DFT results

r²SCAN with HSE06 band edges run on Cu2Ga2TeS3 (space group C2), Te vacancy, in the growth that favours it most (remark: further charges may be stable) finished: formation energy with the Fermi level at midgap = 1.70 eV
r²SCAN with HSE06 band edges run on Mg6GeO8 (space group Fm-3m, cubic), point defect O_i, in the growth regime where the defect forms most readily finished: formation energy with the Fermi level at midgap = 3.66 eV
r²SCAN with HSE06 band edges run on Ag7TaS6 (space group Pc, monoclinic), point defect Fe_Ta, in the growth regime where the defect forms most readily finished: formation energy with the Fermi level at midgap = 0.87 eV
r²SCAN+rVV10 with HSE06 band edges run on CsAgO (space group I4/mmm, tetragonal), point defect Cs_i, in the growth regime where the defect forms most readily finished: formation energy with the Fermi level at midgap = 1.15 eV
r²SCAN with HSE06 band edges run on brookite TiO2 (space group Pbca, orthorhombic), point defect Ti_i, in the growth regime where the defect forms most readily (remark: further charges may be stable) finished: formation energy with the Fermi level at midgap = -4.52 eV
r²SCAN with HSE06 band edges run on K2NiF4-type Ca2SiO4, point defect H_i, in the growth regime where the defect forms most readily finished: formation energy with the Fermi level at midgap = 2.30 eV
r²SCAN with HSE06 band edges run on Be2SnGeP4 (space group I-4), C on P's site, in the growth that favours it most finished: formation energy with the Fermi level at midgap = 2.09 eV
r²SCAN with HSE06 band edges run on Li8Nb2O9 (space group P-1, triclinic), point defect N_O, 2i site at (0.1, 0.38, 0.66), under the growth conditions most favorable for the defect (remark: further charges may be stable) finished: formation energy with the Fermi level at midgap = 1.78 eV
r²SCAN with HSE06 band edges run on Al2CS (space group I-42d, tetragonal), point defect Er_Al, in the growth regime where the defect forms most readily finished: formation energy with the Fermi level at midgap = 2.71 eV
r²SCAN+rVV10 with HSE06 band edges run on Rb2YScTe4 (space group P2/m), N on Te's site, site 2m at 0.24 0 0.7, in the growth that favours it most finished: formation energy with the Fermi level at midgap = 1.97 eV
r²SCAN with HSE06 band edges run on YMoB4 (space group Pbam, orthorhombic), point defect V_Y, in the growth regime where the defect forms most readily (remark: further charges may be stable) finished: formation energy with the Fermi level at midgap = 4.39 eV
r²SCAN with HSE06 band edges run on Y6TeO12 (space group R-3, rhombohedral), point defect Dy_Y, in the growth regime where the defect forms most readily (remark: further charges may be stable) finished: formation energy with the Fermi level at midgap = 0.07 eV
r²SCAN with HSE06 band edges run on Na3SbO3 (space group I-43m, cubic), point defect O_i, in the growth regime where the defect forms most readily finished: formation energy with the Fermi level at midgap = 1.75 eV
r²SCAN with HSE06 band edges run on LaV2O6(IO3) (space group Pbcm, orthorhombic), point defect Cl_O, Wyckoff 4d, x = 0.48, y = 1.0, z = 0.25, chemical potentials from the competing phases the host would decompose into (remark: further charges may be stable) finished: formation energy with the Fermi level at midgap = 2.30 eV
r²SCAN with HSE06 band edges run on Bi6Ti3TeO18 (space group P1, triclinic), point defect V_O, lattice site 1a (0.39 0.04 0.91), growth environment most favourable for its incorporation (remark: further charges may be stable) finished: formation energy with the Fermi level at midgap = 1.09 eV
r²SCAN with HSE06 band edges run on YWN3 (space group C2/c, monoclinic), point defect Tm_Y, lattice site 4e (0, 0.09, 0.25), growth environment where the defect forms most readily finished: formation energy with the Fermi level at midgap = 0.10 eV